Computed values

HfTi₅ (Immm, No. 71) | DFT (r2SCAN) | volume-normalised absorption cross-section of a small spherical particle in water over 400–700 nm 12 μm²/μm³ | volume-normalised absorption cross-section of a small spherical particle in water over 700–1350 nm 3.9 μm²/μm³
Zr₃Co₂RhGa₃ (P6̄2m, No. 189) | DFT (r2SCAN) | magnitude of e²qQ/h at the Ga site 16.1 MHz | frequency of the uppermost Ga NQR line 8.11 MHz
YTi2TaO8 (I-4m2) | DFT (LDA) | effective mass of electrons 1.01 m0
MgMo₃O₆ (Cm, No. 8) | hybrid DFT (HSE06) | calculated electronic band gap 1.07 eV
Pu2ClF4 (R-3m) | r2SCAN+U | volume-normalised absorption cross-section of a small spherical particle in water over 400–700 nm 1.6 μm²/μm³ | volume-normalised absorption cross-section of a small spherical particle in water over 700–1350 nm 0.39 μm²/μm³
Ti₁₁CrGa₆ (P6̄2m, No. 189) | DFT (r2SCAN) | maximum on-site magnetic moment 3.16 μB | μ0M 0.20 T | abs((N_↑ − N_↓)/(N_↑ + N_↓)) at EF 39 % | energetic preference for ferromagnetism over the lowest-lying alternative ordering 111 meV per magnetic atom
Ta₆CrFe₅ (Cmmm, No. 65) | DFT (r2SCAN) | calculated electronic band gap 0.00 eV
WMnGaC (P6̄m2, No. 187) | PBEsol+DMFT | largest long-lived d-shell local moment in the paramagnetic state 1.051 μB | largest equal-time local magnetic moment of any d shell 2.184 μB | quasiparticle mass enhancement 2.163
CeIrSi (P213) | DFT (r2SCAN) | N(EF) 0.56 per eV per atom
ZrS2 (R-3m), (0001) surface, ending in S over Zr, S and S | r2SCAN+rVV10 | surface relaxation Δz of the outer S atoms (relative to the slab center, outward positive) 0.01 Å
InGaSbP (Cm) | DFT-PBEsol | maximum zone-centre vibrational frequency of the computational cell 339.4 cm⁻¹ | energy of mixing ΔE_mix (reference states: InGaP₂ and InGaSb₂, both in space group Cm) 42.22 meV/atom
BiSc₂O₂ (I4/mmm, No. 139) | r2SCAN+rVV10 | shear modulus 38 GPa | Young's modulus 100 GPa